* Bi3 O9 Y1 (P-31m): r2SCAN+rVV10 volume of the unit cell 381.2 Å³, number of atoms in the cell 26
* B1 La1 N2 (R-3c): DFT-r2SCAN volume of the unit cell (hexagonal axes) 938.9 Å³, number of formula units Z 18, volume per atom 13.04 Å³
* Ag2 Cd1 Ge1 S3 Te1 (P1): PET-OMat-S (machine-learned potential) volume of the unit cell (Z = 1) 206.4 Å³
* Eu2MnH6 (P-3m1): DFT-PBEsol volume of the unit cell 85.46 Å³, number of atoms in the cell 9
* Hf1 O3 Pb1 (P4mm): DFT (LDA) volume of the unit cell (5 atoms) 68.49 Å³
* xilingolite (Pb3Bi2S6): r2SCAN+rVV10 volume of the unit cell (Z = 4) 1154 Å³
* Pd1 Pt1 Rh1 Ru1 (P4mm): DFT-r2SCAN volume of the unit cell (Z = 1) 57.36 Å³, volume per atom 14.34 Å³
* Al2 Se5 (I4/m): SCAN+rVV10 volume of the unit cell (14 atoms) 341.4 Å³
* geikielite (MgTiO3): DFT-PBEsol volume of the unit cell (hexagonal axes, Z = 6) 306.3 Å³
* Se1 Ti2 (P63/mmc): r2SCAN+SOC volume of the unit cell 105.3 Å³, number of atoms in the cell 6
* Zr6Os7Ga16 (Fm-3m): MS2 volume of the unit cell (116 atoms) 1865 Å³
* Ag3AlGa2O6 (C2/m): OFR2 volume of the unit cell (24 atoms) 261.6 Å³
* NaCl-type ScP: DFT (LDA) volume of the unit cell (Z = 4) 141.3 Å³, volume per atom 17.66 Å³
* 3R-MoSSe (R3m): optB88-vdW volume of the unit cell (hexagonal axes) 178.8 Å³, number of atoms in the cell 9
* C2 Nb1 Ta1 (R3m): DFT-PBEsol volume of the unit cell (hexagonal axes, 12 atoms) 165.6 Å³
* CuScTiSe2S2 (P4122): DFT-r2SCAN volume of the unit cell 569.0 Å³, number of formula units Z 4